Computed values

Ag2GaBO4 [I-4], electrons; HSE06 + SOC; absolute Seebeck coefficient S(T = 300 K) at doping level N = 1e+18 cm⁻³ -356 μV K⁻¹; absolute Seebeck coefficient S(T = 300 K) at doping level N = 1e+19 cm⁻³ -171 μV K⁻¹; absolute Seebeck coefficient S(T = 300 K) at doping level N = 1e+20 cm⁻³ -49 μV K⁻¹
Fe2InSi [P4/mmm], FM ordering; HISS; net magnetic moment μ 1.07 μ_B/atom